DFT results

## ScInS3 (space group P2_1/m, No. 11), T/K = 300
r²SCAN+rVV10 results
median heat-carrier speed in the least thermally conductive direction: 1.3 km s⁻¹
median τph (heat carriers, lowest-κ direction): 13 ps

## aluminum(I) fluoride (AlF) (space group P4/mmm, No. 123)
r2SCAN results
E_f: -2.5 eV atom⁻¹

## Cd3ZnS2Te2 (space group R3m, No. 160), +1% (0001) biaxial strain, out-of-plane dimension fixed
HISS+SOC results
calculated minimum direct band gap: 0.979 eV

## KEuMnO3 (space group Cmcm, No. 63)
r²SCAN+U results
unsigned quadrupole coupling constant (QCC) of Mn: 54.6 MHz
highest Mn NQR frequency: 15.2 MHz

## CaIrF6 (space group R-3, No. 148)
r²SCAN and HSE06 results
high-frequency dielectric constant ε∞: 2.28
ionic dielectric constant: 2.52
index of refraction (n): 1.51
double refraction: 0.018
sub-bandgap reflectance: 0.041
high-frequency polarizability α∞: 8.54 Å³ per formula unit

## TiV4Cr (space group P2_1/m, No. 11)
r2SCAN results
DOS at EF: 0.78 per eV per atom

## CoNiCu (space group P4mm, No. 99)
PBEsol results
lowest Γ-point phonon frequency excluding acoustic modes (imaginary reported as negative): 103.5 cm⁻¹

## Bi3InTe6 (space group Cmc2_1, No. 36)
r²SCAN+rVV10 shifted to the HSE06 gap results
n(0): 4.55
high-frequency dielectric constant ε∞: 20.7
n at 589 nm: 5.18
optical anisotropy Δn in the long-wavelength limit: 0.430
birefringence at a wavelength of 589 nm: 0.448
optical absorption edge at 1 μm⁻¹ (direct transitions only): 0.94 eV